Calculated properties

compound; symmetry; case; method; result; measured
B2 MgLa; Pm-3m; -2% uniaxial strain along [001]; r²SCAN; calculated band gap 0.0 eV; unstrained MgLa (Pm-3m): band gap = 0 eV (a metal, no gap)
cesium copper chloride (Cs2CuCl7); I4/mmm; -; r²SCAN+rVV10; volume 28 Å³/atom; -